Simulation summary

TaRu5 (P-62m)
functional: r2SCAN
theoretical band gap with spin-orbit coupling: 0.00 eV

Sn$_{11}$PbS$_{24}$ (R$\bar{3}$)
functional: HSE06+D3
theoretical band gap with spin-orbit coupling: 1.71 eV
density: 4.82 g/cm³
energy above competing phases: 38 meV/atom